Simulation summary

Within PET-OMAD-S (machine-learned potential), 3R-cuprous aluminate (under 2 GPa pressure) is found to have an elastic constant C44 of 32.18 GPa, a Poisson's ratio (Hill average) of 0.320, a longitudinal speed of sound in a polycrystal of 7.498 km/s, a transverse speed of sound in a polycrystal of 3.858 km/s and an elastic Debye temperature of 600.8 K.